{"compound": "Ti8ON7", "space_group": "Fm-3m", "method": "r²SCAN", "constant-volume heat capacity at 50 K [J/(mol K)]": 14, "constant-volume heat capacity at 100 K [J/(mol K)]": 88, "constant-volume heat capacity at 200 K [J/(mol K)]": 221, "constant-volume heat capacity at 298 K [J/(mol K)]": 294, "constant-volume heat capacity at 600 K [J/(mol K)]": 368, "constant-volume heat capacity at 1000 K [J/(mol K)]": 387}
{"compound": "Sc3Zn", "space_group": "Immm", "method": "r²SCAN", "hull distance [meV/atom]": 46, "cohesive energy per atom [eV/atom]": 3.56, "DOS(EF) [per eV per atom]": 0.76, "bare linear specific-heat coefficient γb [mJ/(mol K²)]": 7.16, "ρ_calc [g cm⁻³]": 3.86}
{"compound": "MgCuZn2Se4", "space_group": "I-42m", "system": "uniaxial strain ∥ [100]: -1%", "method": "PBEsol+DMFT", "Sommerfeld constant [mJ/(mol K²)]": 10.024}
{"compound": "Ag2GeS3", "space_group": "Cmc2_1", "method": "r2SCAN+rVV10, harmonic, at constant volume", "harmonic heat capacity CV at 298 K (r2SCAN) [J/(mol K)]": 137.4}
{"compound": "Mg3Ag2Zn7", "space_group": "R-3m", "method": "r²SCAN", "hull distance [meV/atom]": 18, "cohesive energy per atom [eV/atom]": 1.89, "DOS(EF) [per eV per atom]": 0.20, "bare linear specific-heat coefficient γb [mJ/(mol K²)]": 5.8, "ρ_calc [g cm⁻³]": 6.28}
{"compound": "SrIrPtAl5", "space_group": "Imm2", "method": "r²SCAN", "hull distance [meV/atom]": 32, "cohesive energy per atom [eV/atom]": 4.88, "DOS(EF) [per eV per atom]": 0.39, "bare linear specific-heat coefficient γb [mJ/(mol K²)]": 7.36, "ρ_calc [g cm⁻³]": 6.66, "spin-orbit-corrected formation energy per atom [eV/atom]": -0.805}
{"compound": "La3Se4", "space_group": "I-43d", "method": "r2SCAN+rVV10", "Cp(300 K) [J/(mol K)]": 178.5, "specific heat capacity at 300 K [J/g·K]": 0.243, "electronic heat capacity [J/(mol K)]": 3.5}
{"compound": "V3Cr2Rh", "space_group": "P4/mmm", "method": "r²SCAN", "hull distance [meV/atom]": 71, "cohesive energy per atom [eV/atom]": 4.58, "DOS(EF) [per eV per atom]": 0.84, "bare linear specific-heat coefficient γb [mJ/(mol K²)]": 11.82, "ρ_calc [g cm⁻³]": 7.66}